First-principles data

According to r2SCAN + spin-orbit coupling, rhombohedral Y$_{2}$FeB (#160) has a net spin magnetization of 0.15 T.

According to r2SCAN + spin-orbit coupling, tetragonal Ti$_{2}$Mn$_{2}$Ir$_{2}$AlSi (#115) has a net spin magnetization of 0.11 T.

According to r2SCAN + spin-orbit coupling, tetragonal Ru$_{2}$PdPt$_{3}$ (#123) has a net spin magnetization of 0.23 T.

At the r2SCAN + spin-orbit coupling level, tetragonal Cd$_{6}$FeO$_{8}$ (#139) shows a net spin magnetization of 0.23 T.